Within DFT (PBEsol), intermetallic NiAgCu5 (R3m) is found to have a unit cell volume (hexagonal axes) of 252.7 Å³ and a number of atoms in the cell of 21.

Within PET-OMat-S (machine-learned potential), VSiC2 (P3m1) is found to have a unit cell volume of 132.9 Å³ and a number of formula units Z of 3.

W7Ge (I4/mmm) was studied in PET-OMat-S (machine-learned potential), where its unit cell volume (Z = 2) equals 255.7 Å³ and its volume per atom equals 15.98 Å³.

Within DFT (PBEsol), the zirconium molybdenum nitride ZrMoN2 (P4/mmm) is found to have a unit cell volume (Z = 1) of 43.30 Å³.